Crystal	Space group	Functional	ion-clamped dielectric constant from the HSE06 hybrid functional
Nb3VO5	P-1	HSE06, on the structure from r2SCAN+U	8.06